Compound  Symmetry  Method  Remark  Total magnetic moment [μB per formula unit]
CaMg₃Ni₂  P6/mmm, hexagonal  GGA-PBEsol  -  0.00
potassium hexafluorotitanate (K₂TiF₆)  Fm3̄m, cubic  HSE06 hybrid DFT  -  0.00
Tl2Zn3S4  Ibam  r2SCAN meta-GGA  -  0.00
Pr₂BiTe  I4₁/amd, tetragonal  r²SCAN+rVV10  4f moments left out  0.00
bismuth disulfide (BiS₂)  C2/m, monoclinic  r²SCAN+rVV10  -  0.00
MgCuSn  P4/nmm, tetragonal  r2SCAN meta-GGA  -  0.00
Mn₂Fe₅SiB₂  P4/mbm, tetragonal  r2SCAN meta-GGA  -  3.38
La3Cu4Ge4  Immm  r2SCAN meta-GGA  -  0.00
Ag3GaI4  Cmcm  r²SCAN+rVV10  -  0.00
Ti5Ir6Ga  Immm  r2SCAN meta-GGA  -  0.00
L12 Fe₃Ni  Pm3̄m, cubic  DFT-LDA  -  5.32
CaCoCu₂O₄  P4/mmm, tetragonal  optB86b-vdW  another spin order may be lower  1.48